We ran r²SCAN+rVV10 with HSE06 band edges on an orthorhombic antimony selenide (100)/defect chalcopyrite zinc indium selenide (100) stack and found that its VBO (film − the substrate) is 1.30 eV and its CBO (film − the substrate) is 0.82 eV.
We ran WC on RuLiZn2 (space group Fm-3m) (remark: doubtful) and found that its average Fermi velocity is 5.098 10⁵ m/s.
When the 57Fe Mössbauer spectrum of FeI2F2 (space group Cmmm) is calculated with r²SCAN+rVV10, the Fe isomer shift relative to α-Fe is 0.36 mm/s, the iron quadrupole splitting Δ is -2.68 mm/s, the electric field gradient (EFG) Vzz at iron nuclei is -16.1 ×10²¹ V/m², the electric field gradient asymmetry η at the iron nucleus is 0.02 and the atomic-sphere spin moment ms(Fe) is 3.54 μB.
We ran Boltzmann equation in r²SCAN on BaMnTeO6 (space group P312) (remark: without scattering by spins) and found that its max/min LTC anisotropy at 300 K (DFT-r2SCAN + BTE) is 2.02, its κ_lat along the lowest-conductivity axis (T = 300 K, BTE, r²SCAN) is 4.84 W m⁻¹ K⁻¹ and its orientationally averaged κ_lat at 300 K from r2SCAN is 8.14 W m⁻¹ K⁻¹.
We ran r2SCAN meta-GGA on orthorhombic FeAl2Ge (space group Pmma) and found that its mass density is 4.90 g/cm3, its energy relative to competing phases is 84 meV per atom, its cohesive energy is 4.04 eV atom⁻¹ and its density of states at the Fermi level is 0.09 per eV per atom.
When orthorhombic VIrB3 (space group Cmcm) is calculated with r2SCAN meta-GGA, the abs. cross section per particle volume (small sphere in water, 400–700 nm) is 11 μm²/μm³ and the abs. cross section per particle volume (small sphere in water, 700–1350 nm) is 4.3 μm²/μm³.
We ran r2SCAN meta-GGA on trigonal SrRhV2O8 (space group P-3m1) and found that its product of resistivity and electron mean free path along the least favourable axis is 403 ×10⁻¹⁶ Ω m² and its charge-current spin polarization Pj is -100 %.
We ran r2SCAN meta-GGA on rhombohedral Na4BiIn3S8 (space group R-3m) (300 K) and found that its upper cut-off frequency enclosing 50% of the integrated spectral thermal conductivity κ(ω) for 100 nm grains is 51 cm-1 and its upper cut-off frequency enclosing 90% of the integrated spectral thermal conductivity κ(ω) for 100 nm grains is 168 cm-1.
We ran HSEsol on CuSnSb (space group P3m1) and found that its lowest Γ-point phonon frequency excluding acoustic modes (imaginary reported as negative) is 90.97 cm-1.
When tetragonal FeCo3 (space group I4/mmm) is calculated with r2SCAN meta-GGA, the density of states within about 0.2 eV of the Fermi energy is 0.622 states/eV per atom, the near-EF spin polarization is -57.94 %, the G_Hill is 66.75 GPa, the Hill-averaged Young's modulus is 180.2 GPa, the c11 is 232.6 GPa and the c12 is 191.1 GPa.
When rhombohedral Ti6N (space group R-3) (double counting: fixed, bands: pbesol, kelvin: 600) is calculated with PBEsol+DMFT at 600 K with a fixed double counting, paramagnetic, the gap in the paramagnetic DMFT spectral function is 0.0 eV, the mass renormalisation factor within DMFT is 1.18, the linear specific-heat coefficient γ (DMFT, per f.u.) is 18.2 mJ/(mol K²), the maximum single-axis long-lived local moment of the paramagnetic phase from DMFT is 0.07 μB and the max. local √⟨m_z²⟩ (DMFT) is 1.63 μB.
We ran r²SCAN+U on orthorhombic TlBa2FeO5 (space group Cmc2_1) and found that its shear elastic modulus is 25 GPa and its Young's modulus of elasticity is 67 GPa.
When trigonal TlCrTe2 (space group P-3m1) is calculated with r²SCAN+rVV10, the shear elastic modulus is 22.4 GPa, the Young's modulus of elasticity is 57.5 GPa, the Poisson ratio (ν) is 0.28, the mass density is 7.47 g/cm3, the hydrostatic bulk modulus is 44.1 GPa and the universal anisotropic index is 0.30.
When p-type conduction in orthorhombic BaIn (space group Cmcm) is calculated with HSE06 with spin–orbit coupling, the 600 K Seebeck coefficient when doped to 1e+18 carriers per cubic centimeter is -2 μV/K, the 600 K Seebeck coefficient when doped to 1e+19 carriers per cubic centimeter is -2 μV/K, the 600 K Seebeck coefficient when doped to 1e+20 carriers per cubic centimeter is -1 μV/K and the 600 K Seebeck coefficient when doped to 1e+21 carriers per cubic centimeter is 2 μV/K.
When orthorhombic BaSrCuTe3 (space group Cmcm) is calculated with r²SCAN+rVV10, the formation energy per atom is -1.31 eV atom⁻¹.
We ran r²SCAN+D3(BJ) on a 2D sheet of tetragonal Sr2ZnO2I2 (space group I4/mmm) (2L) and found that its cleavage energy Ecl is 0.28 J m-2.
When amorphous Hf56Al24Y20 oxynitride with 17% N is calculated with r²SCAN+rVV10 (remark: a learned potential made the glass), the ρ is 7.47 g/cm3.
When tetragonal YZnIn5 (space group P4/mmm) is calculated with optB88-vdW, the density of states within about 0.2 eV of the Fermi energy is 0.418 states/eV per atom.
We ran r²SCAN+rVV10 on orthorhombic Li3Pb2Br7 (space group Cmc2_1) and found that its mean atomic volume is 28.4 A^3/atom.
When a rhombohedral barium titanate (11-20)/pyrochlore gadolinium titanate (110) stack is calculated with r²SCAN+rVV10 with HSE06 band edges (remark: 4f levels left out), the VBO (film − the substrate) is 0.31 eV and the CBO (film − the substrate) is -0.52 eV.
When orthorhombic Ge2ON2 (space group Cmc2_1) (600 K) is calculated with r2SCAN meta-GGA, the lattice thermal conductivity κL is 19 W m⁻¹ K⁻¹, the monoisotopic lattice thermal conductivity is 19 W m⁻¹ K⁻¹, the lattice thermal conductivity including grain-boundary scattering (100 nm grains) is 9.6 W m⁻¹ K⁻¹, the phonon thermal diffusivity is 7.1 mm²/s, the volumetric heat capacity at constant volume is 2.64 MJ/(m³ K) and the heat-capacity-weighted anharmonic linewidth (% of frequency) is 1.4.
We ran HSE06 hybrid DFT on triclinic K2Fe2Br7 (space group P-1) and found that its calculated lowest direct bandgap is 2.72 eV.
When TiTaN (space group P4/mmm) is calculated with r2SCAN meta-GGA, the electric field gradient (EFG) Vzz at titanium nuclei is 1.78 ×10²¹ V/m², the electric field gradient asymmetry η at the titanium nucleus is 0.00, the magnitude of e²qQ/h at the Ti site is 10.6 MHz, the highest ν_NQR(Ti) is 2.28 MHz, the electric field gradient (EFG) Vzz at tantalum nuclei is -10.3 ×10²¹ V/m² and the electric field gradient asymmetry η at the tantalum nucleus is 0.00.
We ran HSE06 hybrid DFT on a random substitutional alloy of Y1.467Al2.533C3 (space group R-3m) (remark: The cell didn't keep the structure that is given, since its atoms moved up to 1.5 Å from their sites, so its values are those of a distorted form) and found that its calculated Eg (with SOC) is 1.26 eV.